First-principles data

At the DFT (r2SCAN) level, Sc2Pt3 (space group Fdd2) shows an interband imaginary permittivity ε″ at 3 eV of 17 and an interband imaginary permittivity ε″ at 5 eV of 9.9. According to DFT (r2SCAN), gallosilicate sodalite Na4Ga3Si3O12Cl has a highest LO frequency of the IR-active modes of 1023 cm-1.